formula & symmetry & functional & remark & result \\
\hline
Sc$_{2}$ZrAl$_{3}$ & Imma & r2SCAN & - & formation energy -0.47 eV per atom \\
Cu$_{2}$MgO$_{4}$ & I4$_{1}$/a & r2SCAN + SOC & The undoped crystal's own electrons and holes change the coefficient by 10 μV/K or more up to 10¹⁸ per cm³ at 600 K and up to 10¹⁹ at 900 K, and the second set's often at heavier doping and lower temperature too. Those values, of which some even have their sign reversed, hang on the gap, and on giving electrons and holes the same relaxation time. r2SCAN usually makes a gap too narrow; The holes are so heavy that they may hop rather than move in bands, which the calculation assumes & undoped conductivity over relaxation time (600 K) 0.0019 ×10¹⁸ per Ω m s; undoped conductivity over relaxation time (900 K) 0.060 ×10¹⁸ per Ω m s \\